Simulation summary

We ran MACE-MPA-0+D3(BJ) (machine-learned potential) on SnO2 in P3221, #154 and found that its cell volume (Z = 3) is 142.3 Å³.
When C54 TiGe2 in Fddd, #70 is calculated with DFT (PBEsol), the cell volume (Z = 8) is 371.8 Å³.
When Tl2AlTeI3 in P21, #4 is calculated with r2SCAN+rVV10, the cell volume is 547.1 Å³, the number of atoms in the cell is 14 and the volume per atom is 39.08 Å³.
When Al2InGaP4 in Pm, #6 is calculated with PET-MAD-S 1.6 (machine-learned potential), the cell volume is 173.6 Å³ and the number of formula units Z is 1.
When In2Al2N3As in Pm, #6 is calculated with r2SCAN meta-GGA, the cell volume (8 atoms) is 123.5 Å³.
We ran DFT (PBE) on V3NiP2 in Pm and found that its cell volume (Z = 3) is 219.6 Å³.
When SbNiO2F2 in C2/c, #15 is calculated with PBE+U, the cell volume (24 atoms) is 324.7 Å³ and the volume per atom is 13.53 Å³.
We ran SevenNet-l3i5 (machine-learned potential) on Li3SbTe3S in R3m, #160 and found that its cell volume (hexagonal axes) is 831.1 Å³, its number of atoms in the cell is 24 and its volume per atom is 34.63 Å³.